DFT results

orthorhombic Ta2BaO6(100) surface [Pbam], against: InP by DFT (r2SCAN) -> surface semilocal ionisation energy 6.36 eV, surface semilocal electron affinity 2.89 eV
trigonal Mo4W5S30(0001) surface [P3], against: water by r²SCAN+rVV10 -> surface semilocal ionisation energy 5.84 eV, surface semilocal electron affinity 4.01 eV
tetragonal BeCdTe2(110) surface [I-42d] by r²SCAN+rVV10 -> surface semilocal ionisation energy 5.42 eV, surface semilocal electron affinity 3.22 eV